Q: What does r²SCAN+rVV10 give for Pt1 S1 Te1 (C2/m)?
A: The resistivity times mean free path along worst axis is 70.9 ×10⁻¹⁶ Ω m².

Q: What does r²SCAN+rVV10 give for ordered Mg$_{0.2}$Hg$_{0.8}$Te (P3m1)?
A: The shear modulus is 12.6 GPa, the Young's modulus is 34.3 GPa, the Poisson ratio is 0.36, the density is 7.05 g/cm³, the hydrostatic bulk modulus is 41.7 GPa and the universal anisotropy index is 0.36.

Q: What does r²SCAN give for ScGa2 on AlGaN2(10-10)?
A: The interface energy is 0.70 J/m².

Q: What does r²SCAN give for Mg2 Pd2 Sn2 Sr1 (R$\bar{3}$m)?
A: The resistivity times mean free path along worst axis is 71.6 ×10⁻¹⁶ Ω m².

Q: What does r²SCAN+rVV10 give for C10H10LiNO3 (C2)?
A: The electron mass (along b) is 1.4 m_e.

Task: estimate the HSE06 result for As1 Cs1 In1 (C2/m).
Answer: mean electron effective mass 0.35 electron masses

Task: estimate the r²SCAN result for Mo1 P2 V1 (Imm2).
Answer: unscreened plasma energy of free electrons 4.04 eV, least unscreened plasma energy over polarisations 3.80 eV, lowest plasmon 22.07 eV, sunlight absorbed by an opaque piece 49 %, daylight through a 10 nm film 21 % and width of hyperbolic range 0.00 eV

Q: What does r²SCAN+rVV10 with HSE06 band edges give for I4/m Zr5Te4(100) on Pnma GeSe(001) (remark: this method failed a lab check: a barrier's change between two metals on one substrate)?
A: The electron barrier is 0.53 eV and the hole barrier is 0.80 eV.

Task: estimate the r²SCAN result for Mg1 Pd6 Zr1 (P4/mmm).
Answer: bulk modulus 159 GPa

Task: estimate the r²SCAN+rVV10 shifted to the HSE06 gap result for C$_{28}$H$_{22}$Cl$_{2}$N$_{2}$ (P$\bar{1}$).
Answer: theoretical onset above band gap 0.25 eV, onset of direct absorption at 10 per μm 2.17 eV, direct absorption at 589 nm 0.00 per μm and efficiency of an ideal solar cell 0.5 μm thick by direct absorption 10.2 %

Q: What does HSE06 give for Si incorporated on the Hf site (SiHf) in glassy Hf$_{18.18}$La$_{18.18}$O$_{63.64}$ (remark: this method failed its lab check; a learned potential made the glass)?
A: The standard deviation over sites of the transition level above valence band (0/-2) is 0.14 eV.

Task: estimate the r²SCAN result for Cr2 Mn5 N2 (C2/m).
Answer: states at the Fermi level 0.54 per eV per atom

Q: What does r²SCAN give for Cu9 In2 Y1 (R$\bar{3}$m)?
A: The field gradient Vzz (Y) is 3.89 ×10²¹ V/m², the field gradient's asymmetry (Y) is 0.00, the field gradient Vzz (In) is -1.40 ×10²¹ V/m², the field gradient's asymmetry (In) is 0.00, the quadrupole coupling size (In) is 26.2 MHz and the highest NQR line (In) is 4.36 MHz.

Q: What does r²SCAN give for Tl on CdTe(001)?
A: The interface energy is 0.19 J/m².

Task: estimate the r²SCAN+rVV10 result for Al2 S2 Te1 (I4$_{1}$md).
Answer: bulk over shear modulus 1.38, longitudinal sound speed 4.48 km/s, transverse sound speed 2.72 km/s, mean sound speed 3.01 km/s, Debye temperature 305 K and minimum lattice thermal conductivity 0.64 W/(m K)

Q: What does SevenNet-0 (machine-learned potential) give for C3 Nb5 Ti1 (P31m)?
A: The volume is 14.2 Å³ per atom.